First-principles data

monoclinic Hg1 Mg1 Pb2 Te4 (space group Pm)
functional: DFT (r2SCAN)
unit cell volume (8 atoms): 291.7 Å³

orthorhombic C2 Hf2 In2 Ti1 V3 (space group Fmmm)
functional: r2SCAN+SOC
unit cell volume (Z = 4): 609.2 Å³
volume per atom: 15.23 Å³

silica sodalite (SiO2)
functional: DFT (PBE)
unit cell volume: 731.2 Å³
number of atoms in the cell: 36

W5Mo2 (space group C2/m)
functional: EAM (force field)
unit cell volume (14 atoms): 222.3 Å³

YInH6O6 (space group P-6)
functional: DFT (PBE)
unit cell volume: 127.5 Å³
number of atoms in the cell: 14

orthorhombic As3 Ge5 K1 P4 (space group Pmc2_1)
functional: r2SCAN+rVV10
unit cell volume: 711.1 Å³
number of formula units Z: 2

monoclinic Mo1 Nb1 W4 (space group C2/m)
functional: PET-OMAD-S (machine-learned potential)
unit cell volume (Z = 2): 190.9 Å³

PdIn7V8O32 (space group P-1)
functional: hybrid DFT (HSE06)
unit cell volume (48 atoms): 648.0 Å³
volume per atom: 13.50 Å³

rhombohedral C1 S2 (space group R-3c)
functional: rev-vdW-DF2
unit cell volume (hexagonal axes, Z = 24): 1841 Å³

cubic perovskite PbSnO3
functional: DFT-LDA
unit cell volume: 65.13 Å³
number of formula units Z: 1

orthorhombic CsPbBr3 (space group Pnma)
functional: DFT (PBEsol)
unit cell volume (Z = 4): 734.5 Å³
volume per atom: 36.73 Å³

tetragonal Nb2 Os1 (space group I4/mmm)
functional: DFT (r2SCAN)
unit cell volume (Z = 2): 100.0 Å³